Computed values

## B19 WIr
r2SCAN results
net moment: 0.00 μB per formula unit